First-principles data

Formula, Symmetry, Case, Functional, Remark, Result
Na2CaP2S6·8H2O, C2/c, "H monovacancy (V(H)), 8f (0.14, 0.5, 0.8)", r2SCAN+rVV10 with HSE06 band edges, -, zero-phonon line (ZPL) for electron capture at q = +1 2.65 eV; classical energy barrier to non-radiative electron capture by the defect in charge state +1 0.04 eV
ZrIr3Al2, P4/mmm, 193Ir Mössbauer spectroscopy, r2SCAN meta-GGA, -, average isomer shift relative to Ir metal 0.16 mm/s
MoIr2Al8, Immm, -, r2SCAN meta-GGA, -, T_MFA 225 K; Weiss temperature 225 K
CaZr2Ni2, I4/mmm, on the lattice of CaZr2Ir2, r2SCAN meta-GGA, -, lowest zone-center optical phonon frequency (negative if imaginary) 95.31 cm-1
NiAs-type ScTe, P63/mmc, -, DFT (PBEsol), -, bulk modulus B 71 GPa
Sr2SnS4, Ama2, -, r2SCAN meta-GGA, -, large-polaron binding energy for holes 101 meV; binding energy Eb of the Frohlich electron polaron 52 meV
Y2InSi, P2_1/m, -, r2SCAN meta-GGA, -, enthalpy of formation -0.73 eV atom⁻¹
"Fm-3m MgO(100) on top of I4/mmm Ca4P2O(001), fit 2", -, -, r2SCAN+rVV10, -, work of separation per unit area 0.673 J/m^2; shortest nearest-neighbor distance across the interface 2.40 angstrom; interfacial dipole -0.439 eV
Ba2AlGaSn2H2, P3m1, superlattice with a 1 + 1 repeat, TASK, -, calculated bandgap energy 0.96 eV
HfTi3C4, Pm-3m, -, r2SCAN meta-GGA, -, enthalpy of formation -1.02 eV atom⁻¹
P3_221 SiO2(01-11) on top of Aea2 Si2CN4(100), -, -, r2SCAN+rVV10, -, work of separation per unit area 2.53 J/m^2; shortest nearest-neighbor distance across the interface 1.61 angstrom; interfacial dipole -0.477 eV
LiCa2C3H, P4/mbm, "Si incorporated on the C sublattice (Si(C)), 4g site at (0.36, 0.86, 0), under growth conditions most favorable to the defect", r2SCAN with HSE06 band edges, -, energy of defect formation with the Fermi level at the gap centre 1.79 eV
"amorphous silver-germanium-tellurium (25 at.% Ag, 9 at.% Ge and 66 at.% Te)", -, -, r2SCAN+rVV10, a learned potential made the glass, mass density (ρ) 6.54 g/cm3
In2BP2As, Cm, -, PET-MAD-S 1.6 (machine-learned potential), -, bulk modulus B 80 GPa
indium orthotantalate, C2/m, -, r2SCAN meta-GGA, -, εs 14.4
Sr2Pt3Zn6, P-62m, -, r2SCAN meta-GGA, -, Sr 4d PDOS at EF (states/eV/Sr atom) 0.36; Pt 5d PDOS at EF (states/eV/Pt atom) 0.16; Zn 3d PDOS at EF (states/eV/Zn atom) 0.007
TiHS, P-6m2, "u: 9.0, double counting: fixed, bands: r2scan, kelvin: 600", "r2SCAN+DMFT at 600 K with U = 9 eV and a fixed double counting, paramagnetic", -, "paramagnetic DMFT band gap 0.0 eV; ratio of the DMFT effective mass to the band mass 1.43; γ per formula unit (DMFT) 6.4 mJ/(mol K²); DMFT long-time local moment along one axis in the paramagnetic state, maximum over sites 0.21 μB; max. local √⟨m_z²⟩ (DMFT) 1.58 μB"
amorphous Sn-In-W-O (cation ratio Sn:In:W = 55:39:6), -, -, r2SCAN+rVV10, a learned potential made the glass; this method failed its lab check; its conductivities tend to be low, Allen–Feldman κ at 600 K 0.849 W/m·K
TiWMn2, P4/mmm, -, r2SCAN meta-GGA, -, Ti 3d PDOS at EF (states/eV/Ti atom) 0.12; W 5d PDOS at EF (states/eV/W atom) 0.15; Mn 3d PDOS at EF (states/eV/Mn atom) 0.21
SrGaAl, P4/nmm, -, r2SCAN meta-GGA, -, worst-axis resistivity scaling figure of merit ρ0 × λ 178 ×10⁻¹⁶ Ω m²
costibite cobalt sulfoantimonide, Pmn2_1, -, r2SCAN meta-GGA, -, elastic stiffness constant C11 206 GPa; elastic stiffness constant C12 82.3 GPa; elastic stiffness constant C13 47.8 GPa; elastic stiffness constant C22 218 GPa; elastic stiffness constant C23 56.8 GPa; elastic stiffness constant C33 273 GPa
T-yttrium orthotantalate, -, Zr incorporated on the Y sublattice (Zr(Y)), r2SCAN with HSE06 band edges, -, emission FWHM at 300 K for hole capture in charge state -3 0.59 eV
Hf2TaZn6, P6/mmm, -, r2SCAN meta-GGA, -, electronic density of states N(EF) with SO coupling 0.55 per eV per atom; cohesion energy calculated with SO coupling 3.33 eV atom⁻¹
NiP2O7, P2_1, -, r2SCAN+U, -, G-modulus 54.8 GPa; elastic modulus 136 GPa; Poisson ratio 0.24; calculated density 3.41 g/cm3; inverse volume compressibility 82.9 GPa; universal elastic anisotropy (AU) 1.3
ZrRhSn, P-62c, -, r2SCAN meta-GGA, -, real permittivity ε′ at 633 nm 14; imaginary part of the relative permittivity at 633 nm 23
TbCuS2, P2_1/c, "(001) face, outermost layer a half-occupied layer of S, subsurface Cu, from the bulk band edges", r2SCAN meta-GGA, 4f levels left out, VBM depth below vacuum 5.42 eV
m-lanthanum orthoniobate, -, "(110) face, outermost layer La, subsurface O, from the bulk band edges", HSE06 hybrid DFT, -, E_vac − E_CBM 0.63 eV
C24H14O, P21, -, r2SCAN+rVV10, -, me* (DOS) 5.0 m_0; effective density of states at the conduction band edge at 300 K 2.8e+20 per cm³; energy of the next conduction band above the lowest one 0.03 eV; mh 15 m_0; effective hole mass for density of states calculations 16 m_0; valence band effective density of states Nv at 300 K 1.7e+21 per cm³
AcRuO4Cl, C2/m, -, r2SCAN shifted to the HSE06 gap, -, refractive index at 589 nm for light polarized along b 1.93; RI at 589 nm (35° from the c axis) 2.14; refractive index at 589 nm for light polarized at 49° to a 2.16
La6FeIn2, I4/mmm, -, r2SCAN meta-GGA, -, La 5d PDOS at EF (states/eV/La atom) 0.64; La 4f PDOS at EF (states/eV/La atom) 0.084; Fe 3d PDOS at EF (states/eV/Fe atom) 0.26; In 5s PDOS at EF (states/eV/In atom) 0.011; In 5p PDOS at EF (states/eV/In atom) 0.75
CaAcZn2, Fm-3m, -, r2SCAN meta-GGA, -, density of states at the Fermi level 0.63 per eV per atom
La2Rh9B6, P6/mmm, -, r2SCAN meta-GGA, "metallic, and in good metals electrons carry most of the heat", B/G 2.08; speed of longitudinal sound waves 6.22 km/s; transverse sound velocity 3.37 km/s; average sound velocity 3.76 km/s; Debye characteristic temperature 466 K; minimum lattice thermal conductivity κ_min 1.2 W/m·K